orthorhombic Al$_{13}$Ti$_7$ [Pmmm, no. 47]
functional: r2SCAN
net moment per formula unit: 0.38 μB

trigonal Sn$_3$O$_5$PF [P3, no. 143]
functional: r2SCAN
magnetic moment: 0.00 μB/formula unit

Mn2Pt3Cu [P4/mmm]
functional: PBEsol+SOC
total spin moment per formula unit: 0.00 μB

monoclinic Ga$_2$TlKTe$_3$ [P2/m, no. 10]
functional: r²SCAN+rVV10
net magnetic moment: 0.00 μB per formula unit

rhombohedral Al$_2$NiSiO$_6$ [R3, no. 146]
functional: r²SCAN+U
net moment m per formula unit: 0.00 Bohr magnetons

Sr3Al4Ge4 [Immm]
functional: r2SCAN
total spin moment: 0.00 μB/formula unit

triclinic Mn$_3$Cr$_2$SnP$_6$O$_{24}$ [P1, no. 1]
functional: r²SCAN+U
net moment: 0.00 μB/formula unit

tetragonal Co$_9$Ge$_4$B$_2$ [I$\bar{4}$2m, no. 121]
functional: r2SCAN
total spin moment: 6.87 μB per formula unit

monoclinic K$_3$Sb$_2$N$_2$O$_6$F$_7$ [C2/m, no. 12]
functional: r²SCANh
total spin moment: 0.00 μB per formula unit

orthorhombic Al$_7$YN$_8$ [Pmc2$_1$, no. 26]
functional: r2SCAN
total magnetic moment: 0.00 μB/formula unit

orthorhombic RuCa$_2$O$_4$ [Cmce, no. 64]
functional: MS-PBEl
magnetic moment: 2.00 μB per formula unit

orthorhombic CoFe$_4$ [Fmmm, no. 69]
functional: HSE06
net magnetic moment: 13.18 μB/formula unit

tetragonal PaB$_2$O$_5$ [I4$_1$/amd, no. 141]
functional: r2SCAN
total spin moment per formula unit: 0.00 μB

orthorhombic GaHf$_3$N [Cmcm, no. 63]
functional: PBEsol
net magnetisation: 0.00 μB per formula unit

trigonal PuMnSrO$_6$ [P$\bar{3}$1c, no. 163]
functional: r²SCAN+U
net moment: 5.00 μB/formula unit

NiBe3 [I4/mmm]
functional: r2SCAN
net moment: 0.00 μB/formula unit